Calculated properties

* elpasolite (dipotassium sodium aluminum hexafluoride), conduction electrons: r²SCAN + spin-orbit coupling thermoelectric power (TEP) at 600 K with doping of 1e+18 per cubic centimetre -503 uV/K, thermoelectric power (TEP) at 600 K with doping of 1e+19 per cubic centimetre -308 uV/K, thermoelectric power (TEP) at 600 K with doping of 1e+20 per cubic centimetre -131 uV/K
* Ba2SnSbAs (P2_1/m, monoclinic), conduction electrons: r²SCAN + spin-orbit coupling (remark: The undoped crystal's own electrons and holes change the coefficient by 10 μV/K or more up to 10¹⁸ per cm³ at 300 K, up to 10¹⁹ at 600 K and up to 10¹⁹ at 900 K, and the second set's often at heavier doping and lower temperature too. Those values hang on the gap, and on giving electrons and holes the same relaxation time. r2SCAN usually makes a gap too narrow. HSE06 gives these bands a gap of 0.28 eV) thermoelectric power (TEP) at 600 K with doping of 1e+18 per cubic centimetre -114 uV/K, thermoelectric power (TEP) at 600 K with doping of 1e+19 per cubic centimetre -155 uV/K, thermoelectric power (TEP) at 600 K with doping of 1e+20 per cubic centimetre -100 uV/K
* Ba2LaSnS5 (Cmc21), electrons: r²SCAN + spin-orbit coupling (remark: The undoped crystal's own electrons and holes change the coefficient by 10 μV/K or more up to 10²¹ per cm³ at 300 K, up to 10²¹ at 600 K and up to 10²¹ at 900 K, and the second set's often at heavier doping and lower temperature too. Those values, of which some even have their sign reversed, hang on the overlap, and on giving electrons and holes the same relaxation time. r2SCAN can close a real gap. HSE06 gives these bands no gap) thermoelectric power (TEP) at 600 K with doping of 1e+18 per cubic centimetre 4 uV/K, thermoelectric power (TEP) at 600 K with doping of 1e+19 per cubic centimetre 4 uV/K, thermoelectric power (TEP) at 600 K with doping of 1e+20 per cubic centimetre 5 uV/K, thermoelectric power (TEP) at 600 K with doping of 1e+21 per cubic centimetre 12 uV/K
* Hg3SeS2 (Cc, monoclinic), conduction electrons: r²SCAN + spin-orbit coupling (remark: The undoped crystal's own electrons and holes change the coefficient by 10 μV/K or more up to 10¹⁸ per cm³ at 300 K, up to 10¹⁹ at 600 K and up to 10¹⁹ at 900 K, and the second set's often at heavier doping and lower temperature too. Those values hang on the overlap, and on giving electrons and holes the same relaxation time. r2SCAN can close a real gap) thermoelectric power (TEP) at 600 K with doping of 1e+18 per cubic centimetre -42 uV/K, thermoelectric power (TEP) at 600 K with doping of 1e+19 per cubic centimetre -69 uV/K
* Ca2Pd3O8 (R-3m), electrons: r²SCAN + spin-orbit coupling (remark: The undoped crystal's own electrons and holes change the coefficient by 10 μV/K or more up to 10¹⁸ per cm³ at 900 K, and the second set's often at heavier doping and lower temperature too. Those values hang on the gap, and on giving electrons and holes the same relaxation time. r2SCAN usually makes a gap too narrow. HSE06 gives these bands a gap of 2.78 eV) thermoelectric power (TEP) at 600 K with doping of 1e+18 per cubic centimetre -762 uV/K, thermoelectric power (TEP) at 600 K with doping of 1e+19 per cubic centimetre -563 uV/K, thermoelectric power (TEP) at 600 K with doping of 1e+20 per cubic centimetre -365 uV/K, thermoelectric power (TEP) at 600 K with doping of 1e+21 per cubic centimetre -166 uV/K
* Na2Se2 (disodium diselenide) (P6_3/mmc, hexagonal), conduction electrons: HSE06 + spin-orbit coupling thermoelectric power (TEP) at 600 K with doping of 1e+18 per cubic centimetre -461 uV/K, thermoelectric power (TEP) at 600 K with doping of 1e+19 per cubic centimetre -268 uV/K, thermoelectric power (TEP) at 600 K with doping of 1e+20 per cubic centimetre -112 uV/K
* SiTe (silicon monotelluride) (Cm, monoclinic), conduction electrons: r²SCAN + spin-orbit coupling (remark: The undoped crystal's own electrons and holes change the coefficient by 10 μV/K or more up to 10¹⁸ per cm³ at 600 K and up to 10¹⁹ at 900 K, and the second set's often at heavier doping and lower temperature too. Those values hang on the gap, and on giving electrons and holes the same relaxation time. r2SCAN usually makes a gap too narrow. HSE06 gives these bands a gap of 0.92 eV) thermoelectric power (TEP) at 600 K with doping of 1e+18 per cubic centimetre -541 uV/K, thermoelectric power (TEP) at 600 K with doping of 1e+19 per cubic centimetre -418 uV/K, thermoelectric power (TEP) at 600 K with doping of 1e+20 per cubic centimetre -233 uV/K, thermoelectric power (TEP) at 600 K with doping of 1e+21 per cubic centimetre -84 uV/K
* Ga3VO7 (R3m, rhombohedral), holes: r²SCAN + spin-orbit coupling thermoelectric power (TEP) at 600 K with doping of 1e+18 per cubic centimetre 789 uV/K, thermoelectric power (TEP) at 600 K with doping of 1e+19 per cubic centimetre 590 uV/K, thermoelectric power (TEP) at 600 K with doping of 1e+20 per cubic centimetre 393 uV/K, thermoelectric power (TEP) at 600 K with doping of 1e+21 per cubic centimetre 202 uV/K
* Sr3LaTa3O12 (R3m, rhombohedral), holes: r²SCAN + spin-orbit coupling thermoelectric power (TEP) at 600 K with doping of 1e+18 per cubic centimetre 804 uV/K, thermoelectric power (TEP) at 600 K with doping of 1e+19 per cubic centimetre 606 uV/K, thermoelectric power (TEP) at 600 K with doping of 1e+20 per cubic centimetre 408 uV/K, thermoelectric power (TEP) at 600 K with doping of 1e+21 per cubic centimetre 216 uV/K
* Ba5PtSe4 (I4/mmm, tetragonal), conduction electrons: r²SCAN + spin-orbit coupling thermoelectric power (TEP) at 600 K with doping of 1e+18 per cubic centimetre -530 uV/K, thermoelectric power (TEP) at 600 K with doping of 1e+19 per cubic centimetre -332 uV/K, thermoelectric power (TEP) at 600 K with doping of 1e+20 per cubic centimetre -137 uV/K
* MgS (magnesium monosulfide) (R3m, rhombohedral), holes: HSE06 + spin-orbit coupling thermoelectric power (TEP) at 600 K with doping of 1e+18 per cubic centimetre 756 uV/K, thermoelectric power (TEP) at 600 K with doping of 1e+19 per cubic centimetre 559 uV/K, thermoelectric power (TEP) at 600 K with doping of 1e+20 per cubic centimetre 364 uV/K, thermoelectric power (TEP) at 600 K with doping of 1e+21 per cubic centimetre 191 uV/K
* cubic silver orthomolybdate, holes: HSE06 + spin-orbit coupling thermoelectric power (TEP) at 600 K with doping of 1e+18 per cubic centimetre 783 uV/K, thermoelectric power (TEP) at 600 K with doping of 1e+19 per cubic centimetre 585 uV/K, thermoelectric power (TEP) at 600 K with doping of 1e+20 per cubic centimetre 389 uV/K, thermoelectric power (TEP) at 600 K with doping of 1e+21 per cubic centimetre 212 uV/K
* Sc4OsCl4 (C2/c, monoclinic), conduction electrons: HSE06 + spin-orbit coupling thermoelectric power (TEP) at 600 K with doping of 1e+18 per cubic centimetre -794 uV/K, thermoelectric power (TEP) at 600 K with doping of 1e+19 per cubic centimetre -596 uV/K, thermoelectric power (TEP) at 600 K with doping of 1e+20 per cubic centimetre -398 uV/K, thermoelectric power (TEP) at 600 K with doping of 1e+21 per cubic centimetre -199 uV/K
* CaPo (Fm-3m), holes: HSE06 + spin-orbit coupling thermoelectric power (TEP) at 600 K with doping of 1e+18 per cubic centimetre 489 uV/K, thermoelectric power (TEP) at 600 K with doping of 1e+19 per cubic centimetre 294 uV/K, thermoelectric power (TEP) at 600 K with doping of 1e+20 per cubic centimetre 122 uV/K
* zincblende cadmium(II) telluride, conduction electrons: HSE06 + spin-orbit coupling thermoelectric power (TEP) at 600 K with doping of 1e+18 per cubic centimetre -292 uV/K, thermoelectric power (TEP) at 600 K with doping of 1e+19 per cubic centimetre -123 uV/K
* CaMgTe2 (R-3m), electrons: r²SCAN + spin-orbit coupling thermoelectric power (TEP) at 600 K with doping of 1e+18 per cubic centimetre -616 uV/K, thermoelectric power (TEP) at 600 K with doping of 1e+19 per cubic centimetre -418 uV/K, thermoelectric power (TEP) at 600 K with doping of 1e+20 per cubic centimetre -232 uV/K, thermoelectric power (TEP) at 600 K with doping of 1e+21 per cubic centimetre -95 uV/K
* Mg5SeS4 (I4/mmm), electrons: HSE06 + spin-orbit coupling thermoelectric power (TEP) at 600 K with doping of 1e+18 per cubic centimetre -534 uV/K, thermoelectric power (TEP) at 600 K with doping of 1e+19 per cubic centimetre -337 uV/K, thermoelectric power (TEP) at 600 K with doping of 1e+20 per cubic centimetre -153 uV/K, thermoelectric power (TEP) at 600 K with doping of 1e+21 per cubic centimetre -45 uV/K
* Sr4Mg3F14 (P-62m, hexagonal), conduction electrons: HSE06 + spin-orbit coupling thermoelectric power (TEP) at 600 K with doping of 1e+18 per cubic centimetre -502 uV/K, thermoelectric power (TEP) at 600 K with doping of 1e+19 per cubic centimetre -306 uV/K, thermoelectric power (TEP) at 600 K with doping of 1e+20 per cubic centimetre -129 uV/K
* high-temperature germanium disulphide, conduction electrons: HSE06 thermoelectric power (TEP) at 600 K with doping of 1e+18 per cubic centimetre -604 uV/K, thermoelectric power (TEP) at 600 K with doping of 1e+19 per cubic centimetre -406 uV/K, thermoelectric power (TEP) at 600 K with doping of 1e+20 per cubic centimetre -209 uV/K, thermoelectric power (TEP) at 600 K with doping of 1e+21 per cubic centimetre -43 uV/K
* Ba3Ga2Sb4 (C2/m), electrons: HSE06 + spin-orbit coupling thermoelectric power (TEP) at 600 K with doping of 1e+18 per cubic centimetre -4 uV/K, thermoelectric power (TEP) at 600 K with doping of 1e+20 per cubic centimetre -12 uV/K, thermoelectric power (TEP) at 600 K with doping of 1e+21 per cubic centimetre -21 uV/K
* tetragonal SrTiO3 (I4/mcm), electrons: HSE06 + spin-orbit coupling thermoelectric power (TEP) at 600 K with doping of 1e+18 per cubic centimetre -698 uV/K, thermoelectric power (TEP) at 600 K with doping of 1e+19 per cubic centimetre -500 uV/K, thermoelectric power (TEP) at 600 K with doping of 1e+20 per cubic centimetre -305 uV/K, thermoelectric power (TEP) at 600 K with doping of 1e+21 per cubic centimetre -131 uV/K
* pyrite-type palladium diantimonide, conduction electrons: r²SCAN + spin-orbit coupling (remark: The undoped crystal's own electrons and holes change the coefficient by 10 μV/K or more up to 10²¹ per cm³ at 300 K, up to 10²¹ at 600 K and up to 10²¹ at 900 K, and the second set's often at heavier doping and lower temperature too. Those values, of which some even have their sign reversed, hang on the overlap, and on giving electrons and holes the same relaxation time. HSE06 gives these bands no gap) thermoelectric power (TEP) at 600 K with doping of 1e+18 per cubic centimetre 28 uV/K, thermoelectric power (TEP) at 600 K with doping of 1e+19 per cubic centimetre 28 uV/K, thermoelectric power (TEP) at 600 K with doping of 1e+20 per cubic centimetre 28 uV/K, thermoelectric power (TEP) at 600 K with doping of 1e+21 per cubic centimetre 10 uV/K
* CaTi2SnO6 (Amm2, orthorhombic), conduction electrons: r²SCAN + spin-orbit coupling thermoelectric power (TEP) at 600 K with doping of 1e+18 per cubic centimetre -689 uV/K, thermoelectric power (TEP) at 600 K with doping of 1e+19 per cubic centimetre -491 uV/K, thermoelectric power (TEP) at 600 K with doping of 1e+20 per cubic centimetre -293 uV/K, thermoelectric power (TEP) at 600 K with doping of 1e+21 per cubic centimetre -103 uV/K
* orthorhombic silicon(IV) sulfide, conduction electrons: r²SCAN + spin-orbit coupling thermoelectric power (TEP) at 600 K with doping of 1e+18 per cubic centimetre -627 uV/K, thermoelectric power (TEP) at 600 K with doping of 1e+19 per cubic centimetre -429 uV/K, thermoelectric power (TEP) at 600 K with doping of 1e+20 per cubic centimetre -235 uV/K, thermoelectric power (TEP) at 600 K with doping of 1e+21 per cubic centimetre -77 uV/K
* KDyS2 (R-3m, rhombohedral), conduction electrons: r²SCAN + spin-orbit coupling thermoelectric power (TEP) at 600 K with doping of 1e+18 per cubic centimetre -626 uV/K, thermoelectric power (TEP) at 600 K with doping of 1e+19 per cubic centimetre -429 uV/K, thermoelectric power (TEP) at 600 K with doping of 1e+20 per cubic centimetre -236 uV/K, thermoelectric power (TEP) at 600 K with doping of 1e+21 per cubic centimetre -84 uV/K
* Cd2ZnO3 (Imm2, orthorhombic), holes: r²SCAN + spin-orbit coupling (remark: The undoped crystal's own electrons and holes change the coefficient by 10 μV/K or more up to 10¹⁸ per cm³ at 300 K, up to 10²⁰ at 600 K and up to 10²⁰ at 900 K, and the second set's often at heavier doping and lower temperature too. Those values, of which some even have their sign reversed, hang on the gap, and on giving electrons and holes the same relaxation time. r2SCAN usually makes a gap too narrow. HSE06 gives these bands a gap of 1.25 eV) thermoelectric power (TEP) at 600 K with doping of 1e+18 per cubic centimetre -137 uV/K, thermoelectric power (TEP) at 600 K with doping of 1e+19 per cubic centimetre 88 uV/K, thermoelectric power (TEP) at 600 K with doping of 1e+20 per cubic centimetre 354 uV/K, thermoelectric power (TEP) at 600 K with doping of 1e+21 per cubic centimetre 182 uV/K
* Sr3SeS2 (P-3m1), electrons: r²SCAN + spin-orbit coupling thermoelectric power (TEP) at 600 K with doping of 1e+18 per cubic centimetre -585 uV/K, thermoelectric power (TEP) at 600 K with doping of 1e+19 per cubic centimetre -388 uV/K, thermoelectric power (TEP) at 600 K with doping of 1e+20 per cubic centimetre -199 uV/K, thermoelectric power (TEP) at 600 K with doping of 1e+21 per cubic centimetre -61 uV/K
* ScRhSi2 (Pnma), electrons: HSE06 + spin-orbit coupling thermoelectric power (TEP) at 600 K with doping of 1e+18 per cubic centimetre 3 uV/K, thermoelectric power (TEP) at 600 K with doping of 1e+19 per cubic centimetre 3 uV/K, thermoelectric power (TEP) at 600 K with doping of 1e+20 per cubic centimetre 3 uV/K, thermoelectric power (TEP) at 600 K with doping of 1e+21 per cubic centimetre 4 uV/K
* SrCF (C2/m, monoclinic), conduction electrons: HSE06 + spin-orbit coupling thermoelectric power (TEP) at 600 K with doping of 1e+18 per cubic centimetre -654 uV/K, thermoelectric power (TEP) at 600 K with doping of 1e+19 per cubic centimetre -457 uV/K, thermoelectric power (TEP) at 600 K with doping of 1e+20 per cubic centimetre -264 uV/K, thermoelectric power (TEP) at 600 K with doping of 1e+21 per cubic centimetre -106 uV/K
* Al2AsP (P-4m2, tetragonal), holes: r²SCAN + spin-orbit coupling thermoelectric power (TEP) at 600 K with doping of 1e+18 per cubic centimetre 646 uV/K, thermoelectric power (TEP) at 600 K with doping of 1e+19 per cubic centimetre 449 uV/K, thermoelectric power (TEP) at 600 K with doping of 1e+20 per cubic centimetre 261 uV/K, thermoelectric power (TEP) at 600 K with doping of 1e+21 per cubic centimetre 110 uV/K
* YAG (yttrium aluminium garnet) (Ia-3d, cubic), holes: HSE06 thermoelectric power (TEP) at 600 K with doping of 1e+18 per cubic centimetre 771 uV/K, thermoelectric power (TEP) at 600 K with doping of 1e+19 per cubic centimetre 573 uV/K, thermoelectric power (TEP) at 600 K with doping of 1e+20 per cubic centimetre 375 uV/K, thermoelectric power (TEP) at 600 K with doping of 1e+21 per cubic centimetre 184 uV/K
* GaAlN2 (Pmc2_1, orthorhombic), conduction electrons: HSE06 + spin-orbit coupling thermoelectric power (TEP) at 600 K with doping of 1e+18 per cubic centimetre -412 uV/K, thermoelectric power (TEP) at 600 K with doping of 1e+19 per cubic centimetre -221 uV/K, thermoelectric power (TEP) at 600 K with doping of 1e+20 per cubic centimetre -74 uV/K